{"compound": "hexagonal YRh6Ge4", "space_group": "P-6m2", "method": "r²SCAN", "shear modulus [GPa]": 82.6, "Young's modulus [GPa]": 218, "Poisson ratio": 0.32, "density [g/cm³]": 9.80, "hydrostatic bulk modulus [GPa]": 197, "universal anisotropy index": 0.14}
{"compound": "orthorhombic ScRhIrGa", "space_group": "Pmmm", "method": "r²SCAN", "shear modulus [GPa]": 77.6, "Young's modulus [GPa]": 205, "Poisson ratio": 0.32, "density [g/cm³]": 11.4, "hydrostatic bulk modulus [GPa]": 193, "universal anisotropy index": 0.67}
{"compound": "orthorhombic Co2AlO4", "space_group": "Imma", "method": "r²SCAN+U", "shear modulus [GPa]": 94.3, "Young's modulus [GPa]": 246, "Poisson ratio": 0.31, "density [g/cm³]": 5.23, "hydrostatic bulk modulus [GPa]": 212, "universal anisotropy index": 0.62}
{"compound": "monoclinic Ba2CoRuO6", "space_group": "C2/m", "method": "r²SCAN+U", "shear modulus [GPa]": 55.8, "Young's modulus [GPa]": 145, "Poisson ratio": 0.30, "density [g/cm³]": 6.60, "hydrostatic bulk modulus [GPa]": 122, "universal anisotropy index": 0.66}
{"compound": "triclinic RuC4O4F6", "space_group": "P-1", "method": "r²SCAN+rVV10", "shear modulus [GPa]": 8.3, "Young's modulus [GPa]": 20.9, "Poisson ratio": 0.27, "density [g/cm³]": 2.98, "hydrostatic bulk modulus [GPa]": 13.4, "universal anisotropy index": 4.8}
{"compound": "monoclinic CsNi(SCN)3", "space_group": "P2_1/c", "method": "r²SCAN", "shear modulus [GPa]": 7.5, "Young's modulus [GPa]": 19.5, "Poisson ratio": 0.30, "density [g/cm³]": 2.60, "hydrostatic bulk modulus [GPa]": 14.9, "universal anisotropy index": 2.4}
{"compound": "triclinic C12H13N3O", "space_group": "P-1", "method": "r²SCAN+rVV10", "shear modulus [GPa]": 5.6, "Young's modulus [GPa]": 14.5, "Poisson ratio": 0.31, "density [g/cm³]": 1.38, "hydrostatic bulk modulus [GPa]": 11.9, "universal anisotropy index": 4.8}
{"compound": "La4Ti3O12", "space_group": "P-1", "method": "r²SCAN", "shear modulus [GPa]": 70.4, "Young's modulus [GPa]": 179, "Poisson ratio": 0.27, "density [g/cm³]": 5.99, "hydrostatic bulk modulus [GPa]": 127, "universal anisotropy index": 0.24}
{"compound": "alpha-TeO2", "space_group": "P41212", "method": "r²SCAN", "shear modulus [GPa]": 20.3, "Young's modulus [GPa]": 52.1, "Poisson ratio": 0.28, "density [g/cm³]": 5.86, "hydrostatic bulk modulus [GPa]": 39.8, "universal anisotropy index": 9.4, "experiment": "shear modulus = 20.15 GPa (tetragonal, 298 K, Hill average from single-crystal constants, ultrasonic pulse), Young's modulus = 45 GPa, Poisson's ratio = 0.314 (tetragonal, 298 K, Hill average from single-crystal constants, ultrasonic pulse), density = 6 g/cm³ (α (paratellurite), single crystal), bulk modulus = 43.22 GPa (tetragonal, 298 K, isothermal, Hill average from single-crystal constants, ultrasonic pulse)"}
{"compound": "orthorhombic YRh3Si2", "space_group": "Imma", "method": "r²SCAN", "shear modulus [GPa]": 103, "Young's modulus [GPa]": 262, "Poisson ratio": 0.27, "density [g/cm³]": 7.99, "hydrostatic bulk modulus [GPa]": 186, "universal anisotropy index": 0.16}
{"compound": "cubic MgNi", "space_group": "Pm-3m", "method": "r²SCAN", "shear modulus [GPa]": 51, "Young's modulus [GPa]": 131}
{"compound": "Ni2In2O7", "space_group": "Imma", "method": "r²SCAN", "shear modulus [GPa]": 118, "Young's modulus [GPa]": 300}